CaGe4O9 (C2), electrons; HSE06 with spin–orbit coupling; peak relaxation-time-normalized power factor at 300 K 2.5 ×10¹⁰ W/(m K² s); peak relaxation-time-normalized power factor at 600 K 6.9 ×10¹⁰ W/(m K² s); peak relaxation-time-normalized power factor at 900 K 13 ×10¹⁰ W/(m K² s)
Ta3Co4Ge4 (Immm); PBEsol; lowest zone-centre optic mode frequency (negative when imaginary) 63.33 cm^-1
Hg0.943Sr0.057Se (F-43m), random alloy; r2SCAN+rVV10 (remark: The cell didn't keep the structure that is given, since its atoms moved up to 1.9 Å from their sites, so its values are those of a distorted form); E_mix 2.6 meV atom⁻¹; regular-solution interaction parameter 0.098 eV per shared site; calculated density 7.91 g/cc; excess volume over the linear Vegard interpolation between end members -3.2 %
monoclinic La2PdPtCu (P21/m, No. 11); r²SCAN; formation enthalpy -0.77 eV/atom
tetragonal WPd7 (I4/mmm, No. 139); r²SCAN; product of resistivity and electron mean free path along the least favourable axis 13.5 ×10⁻¹⁶ Ω m²
monoclinic Fr4BiBr (C2/c, No. 15); r2SCAN+rVV10; Bi 6s orbital occupancy per atom 1.9; barycentre of the filled part of the Bi 6s band referenced to the Fermi energy -9.07 eV; Bi 6p orbital occupancy per atom 4.6; barycentre of the filled part of the Bi 6p band referenced to the Fermi energy -0.34 eV; Br 4p orbital occupancy per atom 5.8; barycentre of the filled part of the Br 4p band referenced to the Fermi energy -4.04 eV
monoclinic MnRh2WO8 (P2/m, No. 10); r²SCAN; net magnetization 0.27 Bohr magnetons per atom
monoclinic B3PAsSb (010) surface (Cm, No. 8), t_film = 3.4 Å; HISS+SOC; surface ionization potential (IP) 6.14 eV
a-ZrO2 with a largely disordered ScZn overlayer, with 2 interfacial O atoms per nm²; r²SCAN (remark: a learned potential made the glass; this method failed its lab check); gate electrode EWF 3.438 eV
tetragonal Tl2CdGeTe4 (I-42m, No. 121); r2SCAN+rVV10; bulk modulus B 27 GPa
trigonal TbErCF2 (P3m1, No. 156); HSE06 (remark: 4f levels left out); calculated minimum direct band gap 2.10 eV
VH (Cccm); PBEsol; transverse sound velocity vt of the polycrystalline aggregate 3.490 km s⁻¹; ΘD (elastic) 590.9 K
orthorhombic SrMg2Se3 (Immm, No. 71); r2SCAN+D3(BJ); formation enthalpy -1.72 eV/atom
BaSr23Ni24O72 (Cm); r2SCAN+U; net magnetization 0.00 Bohr magnetons per atom
orthorhombic Ni5Pt6Ga (Immm, No. 71); r²SCAN; Ga 4p orbital occupancy per atom 2.4; barycentre of the filled part of the Ga 4p band referenced to the Fermi energy -4.84 eV
monoclinic SrSnSiS4 (001) surface (P21/m, No. 11), terminated by Sn over S, from the bulk band edges; r²SCAN; surface electron affinity (EA) 3.80 eV